First-principles data

With r²SCAN, we obtain for Ba2AgSi (space group R3m) a mean density of states in a window of roughly ±0.2 eV centred on E<sub>F</sub> of 0.550 states/eV per atom and an average electron speed at the Fermi level of 3.147 10⁵ m/s.

Calculations on SnZn<sub>2</sub>La<sub>2</sub> (space group P4/mbm) with r²SCAN yield an intraband plasma frequency of 3.19 eV, an rms band velocity at the Fermi level of 4.52 ×10⁵ m/s, a bulk resistivity × electron mean free path of 23.6 ×10⁻¹⁶ Ω m², a lowest Drude plasma frequency of 3.07 eV, a maximum plasma energy ħω_p of 3.26 eV and a product of bulk resistivity and mean free path (ρ<sub>0λ</sub>) along the optimal axis of 22.5 ×10⁻¹⁶ Ω m².

Calculations on ordered CaHg<sub>0.5</sub>Zn<sub>1.5</sub>O<sub>3</sub> (space group P3m1) with TM (remark: doubtful: it includes the strain energy of another functional's geometry) yield an E<sub>form</sub> of -1.6 eV per atom.

Calculations on SrNa<sub>4</sub>Cl<sub>6</sub> (space group Cmcm) with HSE06 yield a calculated bandgap of 6.5 eV.